Computed values

Crystal, Space group, Theory, Result
ZrZnGa₂, P4/mmm, OFR2, unit-cell volume 64.67 Å³; number of formula units Z 1
enargite-type copper(I) tetrathiophosphate, -, hybrid DFT (HSE06), unit-cell volume (Z = 2) 281.6 Å³; volume per atom 17.60 Å³
La₃GeC, Pnma, DFT (r2SCAN), unit-cell volume (20 atoms) 539.4 Å³
double perovskite barium magnesium tungstate, -, DFT-PBEsol, unit-cell volume (Z = 4) 525.9 Å³
Cu₂HgSiSTe₂Se, Cm, DFT (r2SCAN), unit-cell volume 391.5 Å³; number of atoms in the cell 16
α-tetraphosphorus tetrasulfide, C2/c, r2SCAN+rVV10, unit-cell volume (Z = 4) 741.8 Å³
NaSrPbNbO6, F-43m, hybrid DFT (HSE06), unit-cell volume (Z = 4) 541.7 Å³
CsYTe3O8, R-3, vdW-DF-cx, "unit-cell volume (hexagonal axes, 78 atoms) 1331 Å³; volume per atom 17.07 Å³"